Computed values

Calculations on LaCdIn (No. 186) with r2SCAN yield a unit cell volume (6 atoms) of 168.7 Å³.

With PET-OMAD-S (machine-learned potential), we obtain for CdZnSSe (No. 160) a unit cell volume (hexagonal axes) of 1128 Å³, a number of formula units Z of 12 and a volume per atom of 23.50 Å³.